We ran r2SCAN+rVV10 on La$_3$SiN (space group Pnma, #62) and found that its permittivity at 633 nm (ε1) is 2.4 and its permittivity at 633 nm (ε2) is 16.

When YIrAl$_2$ (space group Cmcm, #63) is calculated with DFT (r2SCAN), the permittivity at 633 nm (ε1) is -2.1 and the permittivity at 633 nm (ε2) is 19.

We ran r2SCAN+rVV10 on PaHCl (space group R$\bar{3}$m, #166) and found that its permittivity at 633 nm (ε1) is -1.2 and its permittivity at 633 nm (ε2) is 10.

When BaPt$_4$Sn$_{12}$ (space group Im$\bar{3}$, #204) is calculated with DFT (r2SCAN), the permittivity at 633 nm (ε1) is 2.0 and the permittivity at 633 nm (ε2) is 17.

When Sc$_2$Pd (space group Pnma, #62) is calculated with DFT (r2SCAN), the permittivity at 633 nm (ε1) is -2.5 and the permittivity at 633 nm (ε2) is 15.

When MgNi$_2$As$_2$ (space group C2/m, #12) is calculated with DFT (r2SCAN), the permittivity at 633 nm (ε1) is 1.7 and the permittivity at 633 nm (ε2) is 17.

When Y2Ni4Ga3 (space group Cmce) is calculated with DFT (r2SCAN), the permittivity at 633 nm (ε1) is -4.3 and the permittivity at 633 nm (ε2) is 19.

When LiCuZn6 (space group Pmm2) is calculated with DFT (r2SCAN), the permittivity at 633 nm (ε1) is 4.2 and the permittivity at 633 nm (ε2) is 21.